{"compound": "Y₂MnGaC", "space_group": "P4/mmm", "method": "DFT-r2SCAN", "interband part of Im ε(ω) at a photon energy of 3 eV": 12, "interband part of Im ε(ω) at a photon energy of 5 eV": 5.1}
{"compound": "Sc₃Rh₂Au", "space_group": "P4/mmm", "method": "DFT-r2SCAN", "Fermi-level density of states [per eV per atom]": 0.44}
{"compound": "glassy In₂₁.₄Sn₉.₉Zn₈.₃O₆₀.₃", "method": "r2SCAN+rVV10", "remark": "a learned potential made the glass; this method failed its lab check; its conductivities tend to be low", "diffuson thermal conductivity (Allen-Feldman) at 300 K [W/mK]": 0.800, "thermal diffusivity (300 K) [mm²/s]": 0.314}
{"compound": "KCaH₃", "space_group": "Pnma", "method": "DFT-HSE06", "theoretical min. direct gap [eV]": 4.52, "ρ [g/cm³]": 1.55, "decomposition energy (negative if stable) [meV/atom]": 32}
{"compound": "Ag₂HgSiSe₄", "space_group": "I4̄2m", "system": "(1 0 3) facet, terminated by Se over Si, from the bulk band edges", "method": "r2SCAN+rVV10", "conduction band minimum below the vacuum level [eV]": 5.3}
{"compound": "Rh₂TeSCl₂", "space_group": "Cm", "method": "r2SCAN+rVV10 shifted to the HSE06 gap", "theoretical offset of the absorption onset above the band gap [eV]": 0.25, "threshold energy for direct absorption of 10 per micrometer [eV]": 2.44, "589 nm absorption coefficient due to k-conserving transitions [per μm]": 1.6, "ideal solar conversion efficiency of a 0.5 micron thick PV cell without phonon-assisted absorption [%]": 20.7}
{"compound": "CaLaCuSe₂S", "space_group": "Cmcm", "method": "HSE06+SOC", "σa/τ (undoped, 900 K) [×10¹⁸ per Ω m s]": 9.5e-05, "undoped electrical conductivity over relaxation time along the b axis at 900 K [×10¹⁸ per Ω m s]": 4.6e-05, "undoped conductivity σ along lattice vector c divided by scattering time τ at 900 K [×10¹⁸ per Ω m s]": 4e-05}
{"compound": "CaGe(BO3)2", "space_group": "R-3", "system": "O vacancy", "method": "r2SCAN with HSE06 band edges", "emission FWHM at 300 K for hole capture in charge state 0 [eV]": 0.97}
{"compound": "Fe₃Zn₂₂", "space_group": "C2/m", "method": "DFT-r2SCAN", "Fermi-level density of states [per eV per atom]": 0.26}
{"compound": "Mg₃(PO₄)₂·8H₂O", "space_group": "C2/m", "method": "r2SCAN+rVV10", "single-layer electron affinity [eV]": 1.02, "monolayer thickness excluding van der Waals radii [Å]": 6.61, "interlayer distance in the bulk crystal [Å]": 6.50, "shortest interlayer contact [Å]": 1.86}
{"compound": "Ba₂ZnCuP₂", "space_group": "P6̄m2", "method": "vdW-DF-cx", "density of electronic states g(E) within roughly 0.2 eV on either side of the Fermi level [states/eV per atom]": 0.551, "largest atomic spin magnetic moment [Bohr magnetons]": 0.000}
{"compound": "L12 FeNi3", "space_group": "Pm-3m", "method": "BLYP", "isotropic modulus of rigidity [GPa]": 76.9, "E (polycrystalline average) [GPa]": 200, "Poisson's ratio (polycrystalline average)": 0.303, "second-order elastic constant C11 [GPa]": 239, "second-order elastic constant C12 [GPa]": 135, "second-order elastic constant C13 [GPa]": 135, "experiment": "C11 = 246 GPa (298 K), C12 = 148 GPa (298 K)"}